DFT results

DFT (r2SCAN) gives tetragonal NbW4Mo5 in P4/mmm, #123 an E_hull of 8 meV atom⁻¹, an energy of cohesion of 6.69 eV atom⁻¹, a DOS(E_F) of 0.51 per eV per atom, a bare Sommerfeld coefficient of 12.1 mJ/(mol K²), a ρ of 13.62 g cm⁻³ and a formation energy with SOC of -0.035 eV atom⁻¹.
DFT (r2SCAN) predicts that monoclinic La2Pt2Ga in C2/c, #15 has an E_hull of 62 meV atom⁻¹, an energy of cohesion of 5.53 eV atom⁻¹, a DOS(E_F) of 0.59 per eV per atom, a bare Sommerfeld coefficient of 7.00 mJ/(mol K²), a ρ of 10.73 g cm⁻³ and a formation energy with SOC of -1.102 eV atom⁻¹.
DFT (r2SCAN) gives FeCoGa in P-3m1 an E_hull of 75 meV atom⁻¹, an energy of cohesion of 4.21 eV atom⁻¹, a DOS(E_F) of 0.44 per eV per atom, a bare Sommerfeld coefficient of 3.15 mJ/(mol K²) and a ρ of 8.54 g cm⁻³.
DFT (r2SCAN) predicts that orthorhombic La2IrZn in Amm2, #38 has an E_hull of 52 meV atom⁻¹, an energy of cohesion of 4.68 eV atom⁻¹, a DOS(E_F) of 0.73 per eV per atom, a bare Sommerfeld coefficient of 6.88 mJ/(mol K²), a ρ of 8.62 g cm⁻³ and a formation energy with SOC of -0.557 eV atom⁻¹.